First-principles data

## La₂PdPtSn₄ intermetallic in No. 6
r²SCAN results
imaginary part of the interband dielectric function at 0.5 eV: 42
imaginary part of the interband dielectric function at 0.75 eV: 29
imaginary part of the interband dielectric function at 1 eV: 18
imaginary part of the interband dielectric function at 1.25 eV: 16
imaginary part of the interband dielectric function at 1.5 eV: 19
imaginary part of the interband dielectric function at 2 eV: 19

## WRh3 in Pmmn
r²SCAN results
dip position in the reflection spectrum: 720 nm
reflectance R(λ_dip): 60 %

## NaHF₂ (011̄2) (R3̄m)/Si (100) (Fd3̄m) interface, fit 2
r2SCAN+rVV10 results
interfacial work of separation: 0.318 J/m^2
shortest interfacial contact distance: 1.75 Å
potential step due to the interface dipole: -1.81 eV

## β-Ga1.5Al0.5O3/β-AlGa0.5In0.5O3 heterojunction, strained to β-Ga1.5Al0.5O3 (010)
a dielectric-dependent hybrid + SOC results
barrier height for electrons going from β-Ga1.5Al0.5O3 to β-AlGa0.5In0.5O3: -0.536 eV
calculated band gap of β-Ga1.5Al0.5O3: 5.583 eV
calculated band gap of β-AlGa0.5In0.5O3: 5.173 eV

## yttrium oxytelluride in No. 70, temp. 600 K
r²SCAN results
frequency at 50% cumulative lattice thermal conductivity for 100 nm grains: 70 1/cm
frequency at 90% cumulative lattice thermal conductivity for 100 nm grains: 204 1/cm

## Hf₂TiNi₃ intermetallic in No. 59
r²SCAN results
volume-normalised absorption cross-section of a small spherical particle in water over 400–700 nm: 13 μm²/μm³
volume-normalised absorption cross-section of a small spherical particle in water over 700–1350 nm: 5.2 μm²/μm³

## Zn2Cr2O7 in Cm
r2SCAN+U results
first-order pressure coefficient of the electronic gap: -17.9 meV/GPa
calculated derivative of the band gap with respect to ln V: 1.84 eV
logarithmic derivative of the magnetic moment with respect to volume: 0.00
bulk modulus of elasticity: 103 GPa

## YMnNiGe₂ (yttrium manganese nickel germanide) in No. 129
r²SCAN results
G: 59 GPa
Young modulus: 148 GPa